Simulation summary

Q: What does r²SCAN+rVV10 give for Si0.81Al0.13B0.06O1.905 glass (remark: a learned potential made the glass)?
A: The vibrational specific heat (harmonic, T = 500 K) is 0.984 J/g·K and the vibrational specific heat (harmonic, T = 600 K) is 1.05 J/g·K.

Q: What does r²SCAN+rVV10 give for a-ZnO–SiO2 (70 mol% ZnO, 30 mol% SiO2) (remark: a learned potential made the glass)?
A: The vibrational specific heat (harmonic, T = 100 K) is 0.250 J/g·K, the vibrational specific heat (harmonic, T = 150 K) is 0.356 J/g·K, the vibrational specific heat (harmonic, T = 200 K) is 0.438 J/g·K, the vibrational specific heat (harmonic, T = 250 K) is 0.502 J/g·K, the vibrational specific heat (harmonic, T = 300 K) is 0.551 J/g·K and the vibrational specific heat (harmonic, T = 400 K) is 0.619 J/g·K.

Task: estimate the r²SCAN+rVV10 result for amorphous Si65Mg35 oxynitride with 56% N (remark: a learned potential made the glass).
Answer: vibrational specific heat (harmonic, T = 100 K) 0.223 J/g·K, vibrational specific heat (harmonic, T = 150 K) 0.391 J/g·K, vibrational specific heat (harmonic, T = 200 K) 0.537 J/g·K, vibrational specific heat (harmonic, T = 250 K) 0.659 J/g·K, vibrational specific heat (harmonic, T = 300 K) 0.759 J/g·K and vibrational specific heat (harmonic, T = 400 K) 0.904 J/g·K

Q: What does r²SCAN+rVV10 give for SiAlOxNy glass (Si:Al = 55:45, O:N = 62:38) (remark: a learned potential made the glass)?
A: The vibrational specific heat (harmonic, T = 500 K) is 0.984 J/g·K and the vibrational specific heat (harmonic, T = 600 K) is 1.05 J/g·K.

Task: estimate the r²SCAN+rVV10 result for SiAlLaOxNy glass (Si:Al:La = 52:34:14, O:N = 90:10) (remark: a learned potential made the glass).
Answer: vibrational specific heat (harmonic, T = 100 K) 0.218 J/g·K, vibrational specific heat (harmonic, T = 150 K) 0.343 J/g·K, vibrational specific heat (harmonic, T = 200 K) 0.448 J/g·K, vibrational specific heat (harmonic, T = 250 K) 0.535 J/g·K, vibrational specific heat (harmonic, T = 300 K) 0.606 J/g·K and vibrational specific heat (harmonic, T = 400 K) 0.710 J/g·K

Task: estimate the r²SCAN+rVV10 result for SiAlBOxNy glass (Si:Al:B = 65:18:17, O:N = 36:64) (remark: a learned potential made the glass).
Answer: vibrational specific heat (harmonic, T = 100 K) 0.188 J/g·K, vibrational specific heat (harmonic, T = 150 K) 0.345 J/g·K, vibrational specific heat (harmonic, T = 200 K) 0.492 J/g·K, vibrational specific heat (harmonic, T = 250 K) 0.620 J/g·K, vibrational specific heat (harmonic, T = 300 K) 0.728 J/g·K and vibrational specific heat (harmonic, T = 400 K) 0.893 J/g·K

Task: estimate the r²SCAN+rVV10 result for amorphous C32Si29N26H13 at 2.337 g/cm³ (remark: a learned potential made the glass).
Answer: vibrational specific heat (harmonic, T = 100 K) 0.192 J/g·K, vibrational specific heat (harmonic, T = 150 K) 0.362 J/g·K, vibrational specific heat (harmonic, T = 200 K) 0.525 J/g·K, vibrational specific heat (harmonic, T = 250 K) 0.669 J/g·K, vibrational specific heat (harmonic, T = 300 K) 0.794 J/g·K and vibrational specific heat (harmonic, T = 400 K) 0.986 J/g·K

Task: estimate the r²SCAN+rVV10 result for AlHfOxNy glass (Al:Hf = 54:46, O:N = 56:44) (remark: a learned potential made the glass).
Answer: vibrational specific heat (harmonic, T = 500 K) 0.440 J/g·K and vibrational specific heat (harmonic, T = 600 K) 0.460 J/g·K